Simulation summary

BaSr2Te3 in No. 164 by PET-OMAD-S (machine-learned potential) => S(298.15 K) 287.22 J/(mol K)
As2K3NdS8 in No. 15 by r2SCAN+rVV10 => lattice vibrational entropy at 50 K 74 J/(mol K), lattice vibrational entropy at 100 K 186 J/(mol K), lattice vibrational entropy at 200 K 361 J/(mol K), lattice vibrational entropy at 298 K 484 J/(mol K), lattice vibrational entropy at 600 K 717 J/(mol K), lattice vibrational entropy at 1000 K 892 J/(mol K)